When CdGeN2 (R-3m) is calculated with PET-OMat-S (machine-learned potential), the conventional cell volume (hexagonal axes) is 202.9 Å³ and the number of formula units Z is 3. We ran DFT (r2SCAN) on monoclinic Hg12Cd11NiO24 (C2/m) and found that its conventional cell volume (96 atoms) is 1531 Å³. When rhombohedral Ti4C3Se (R-3m) is calculated with DFT (r2SCAN), the conventional cell volume (hexagonal axes) is 284.4 Å³, the number of formula units Z is 3 and the volume per atom is 11.85 Å³. When BaSrIn4O8 (P-31m) is calculated with SG4, the conventional cell volume is 245.7 Å³, the number of formula units Z is 1 and the volume per atom is 17.55 Å³. When proustite (silver thioarsenite) is calculated with DFT-PBEsol, the conventional cell volume (hexagonal axes) is 859.2 Å³, the number of atoms in the cell is 42 and the volume per atom is 20.46 Å³. When triclinic Rb2LuGaBr5Cl (P1) is calculated with DFT (r2SCAN), the conventional cell volume is 352.1 Å³ and the number of atoms in the cell is 10. When monoclinic HfTiBr8 (P2) is calculated with PET-MAD-S 1.6+D3(BJ) (machine-learned potential), the conventional cell volume is 308.6 Å³, the number of formula units Z is 1 and the volume per atom is 30.86 Å³. We ran DFT (r2SCAN) on tetragonal ScZrV2Sb2 (I4mm) and found that its conventional cell volume is 233.2 Å³ and its number of formula units Z is 2. We ran r2SCAN+rVV10 on trigonal NaGaSn7 (P31) and found that its conventional cell volume is 879.9 Å³ and its number of formula units Z is 3. When Rh2CoRuAl4 (R-3m) is calculated with DFT (r2SCAN), the conventional cell volume (hexagonal axes, Z = 3) is 305.9 Å³. We ran DFT (r2SCAN) on hR24-WB3 (R-3m) and found that its conventional cell volume (hexagonal axes) is 219.8 Å³ and its number of formula units Z is 6. We ran PET-OMat-S (machine-learned potential) on Pb2SeTe (Pmc21) and found that its conventional cell volume is 319.9 Å³ and its number of formula units Z is 2.